ordered K0.25Na1.75O in Imm2, #44 by DFT-HSE06 -> cell volume per atom 17 Å³/atom
sulvanite-type Cu3VTe4, (3 1 1) facet by r2SCAN+rVV10 (remark: may be polar) -> surface energy γ 0.7 J/m^2
Ba1 N2 Si1 in Cmce, #64 by DFT-r2SCAN -> density 5.27 g/cm^3, formation energy with respect to competing phases -133 meV atom⁻¹, E_coh per atom 5.44 eV per atom
Co6 Ni1 P4 in P-6m2, #187 by DFT-r2SCAN -> shortest Co–P bond length 2.13 Å, shortest Ni–P bond length 2.57 Å
Ga1 Sc1 in Pm-3m, #221 by DFT-r2SCAN -> free-carrier plasma energy without interband screening 3.81 eV, lowest plasmon frequency 14.36 eV, plasmonic quality factor −ε1/ε2 at 633 nm 0.05, αs (opaque sample) 42 %, luminous transmittance of a 10 nm thick film 18 %, average imaginary part of the interband relative permittivity (800–2500 nm) 28
Co1 F9 Rb3 Zn2 in P-3m1, #164 by DFT-HSE06 -> max abs(m) in Co atomic spheres 2.67 μ_B
Au3Zn13 in Amm2 by DFT-r2SCAN -> real part of the dielectric constant at a wavelength of 633 nm -32, imaginary part of the relative permittivity at 633 nm 15
Al1 Rh1 Y4 in F-43m, #216 by DFT-r2SCAN -> modulus of rigidity (G) 32.1 GPa, Young's modulus E 82.9 GPa, ν 0.29, density 5.22 g/cm^3, modulus of hydrostatic compression 65.9 GPa, universal anisotropy index (5G_V/GR + KV/KR − 6) 0.02
Zr3SiC in Cmcm by DFT-r2SCAN -> formation energy -0.9 eV per atom
C2 Co1 Sm1 in Cc, #9 by DFT-r2SCAN -> electronic DOS at the Fermi energy 0.16 per eV per atom
S5 Se1 Sn2 Zr1 in P3m1, #156 by rVV10 -> calculated min. direct gap 0.927 eV
Al1 In2 Sb3 in I-4m2, #119 by r2SCAN+rVV10 and r2SCAN (remark: signs depend on the cell's orientation) -> e15 -0.10 C/m2, e31 -0.09 C/m2
As1 Pd1 Y1 in Pnma, #62, CB electrons by HSE06 with spin–orbit coupling -> highest power factor normalised by the relaxation time at room temperature 12 ×10¹⁰ W/(m K² s), highest power factor normalised by the relaxation time at 600 K 34 ×10¹⁰ W/(m K² s), highest power factor normalised by the relaxation time at 900 K 53 ×10¹⁰ W/(m K² s)
Br2 C1 Y2 in P-3m1, #164 by r2SCAN+rVV10 -> ab-plane hole mass 1.4 m_e, c-axis hole mass mh,c 28 m_e
Mn4 Ni1 O8 in C2/m, #12 by r2SCAN+U and HSE06 -> ε∞ 5.30, ε0 − ε∞ 6.28, RI 2.30, linear birefringence 0.673, sub-bandgap reflectance 0.156, electronic polarisability 20.5 Å³ per formula unit
Br6 Pb1 Rb1 Sc1 in P-31c, #163 by r2SCAN+rVV10 -> hull distance 41 meV atom⁻¹, E_coh per atom 3.54 eV per atom, density 4.09 g/cm^3, formation enthalpy with spin-orbit coupling -1.615 eV per atom